r2SCAN+rVV10 predicts that MgSrBaSbP (space group No. 36) (remark: without LO-TO splitting) has a highest optical phonon frequency at Γ of 281 1/cm.
DFT-r2SCAN predicts that Sn3GaCa4 (space group No. 25) (remark: metallic, and in good metals electrons carry most of the heat) has a Pugh's ratio B/G of 1.45, a longitudinal elastic wave velocity (vl) of 4.41 km s⁻¹, a transverse acoustic velocity of 2.64 km s⁻¹, a mean sound speed of 2.93 km s⁻¹, a Debye temperature θD of 282 K and a minimum lattice thermal conductivity κ_min of 0.57 W/m·K.
r2SCAN+U predicts that Cs2Cu2IrO6 (space group R-3m) has a dNN(Cu–O) of 1.84 angstrom, a dNN(Ir–O) of 1.91 angstrom and a dNN(Cs–O) of 3.12 angstrom.
DFT-r2SCAN predicts that CaMgSe2 (space group No. 160) has a formation enthalpy of -1.7 eV per atom.
r2SCAN with HSE06 band edges gives an Er atom occupying a Pr lattice site in Ga2Pr4O9 (space group No. 14) (4e (0.47, 0.59, 0.19), under optimal growth conditions for forming this defect) a formation energy E_f of the defect with charge +2 for a Fermi level at the top of the valence band of 0.41 eV, a formation energy E_f of the defect with charge +1 for a Fermi level at the top of the valence band of -0.55 eV and a formation energy E_f of the defect with charge 0 for a Fermi level at the top of the valence band of 0.36 eV.
DFT-r2SCAN gives chinleite-(Nd) (NaNd(SO4)2·H2O) a formation enthalpy of -2.0 eV per atom.
DFT-r2SCAN gives RhVZr2 (space group No. 123) a bare conduction-electron plasma energy Ep of 3.23 eV, a smallest principal value of unscreened ħω_p of 2.85 eV, a lowest plasmon energy ħω_pl of 12.46 eV, a −Re(ε)/Im(ε) at a wavelength of 633 nm of 0.11, a solar absorptance αs (opaque) of 42 % and a VLT (10 nm film) of 23 %.
DFT-r2SCAN gives TiVS2 (space group Pmma) a product of resistivity and electron mean free path along the least favourable axis of 51.2 ×10⁻¹⁶ Ω m².
DFT-PBEsol predicts that Y6Sb3TeSe2 (space group No. 12) has a volume of 27 Å^3/atom.
r2SCAN shifted to the HSE06 gap gives RuFr2F6 (space group No. 164) a long-wavelength index of refraction of 1.62, an electronic dielectric constant of 2.62, a n at 589 nm of 1.64, a birefringence in the long-wavelength limit of 0.024, an optical birefringence at 589 nm of 0.033 and a threshold energy for direct absorption of 1 per micrometer of 2.53 eV.
r2SCAN+rVV10 predicts that LiN2H8B (space group No. 9) has a second-order elastic constant C44 of 6.8 GPa, a second-order elastic constant C55 of 8.7 GPa, a second-order elastic constant C66 of 5.2 GPa, a second-order elastic constant C15 of 2.4 GPa, a second-order elastic constant C25 of 0.2 GPa and a second-order elastic constant C35 of 0.9 GPa.
the Boltzmann equation for a metal (r2SCAN, scaled by Ziman's formula, with PBEsol's spin-orbit correction) gives SnZr3O (space group No. 63) a phonon-limited resistivity at 77 K from the Ziman formula (r2SCAN, including any spin-orbit correction) of 11.33 uOhm cm.